{"formula": "hexagonal Hf5Ge3Si", "sg": "No. 193", "xc": "DFT-r2SCAN", "cell volume V [Å³]": 326.3, "number of formula units Z": 2}
{"formula": "cubic aluminium nitride", "sg": "No. 216", "xc": "DFT-PBE", "unit cell volume [Å³]": 85.25, "number of formula units Z": 4, "volume per atom [Å³]": 10.66}
{"formula": "monoclinic Na2Ta3S8", "sg": "No. 12", "xc": "DFT-r2SCAN", "unit cell volume [Å³]": 587.9, "number of atoms in the cell": 26}
{"formula": "rhombohedral TaSn2S6", "sg": "No. 148", "xc": "r2SCAN+rVV10", "volume of the unit cell (hexagonal axes) [Å³]": 612.3, "number of formula units Z": 3}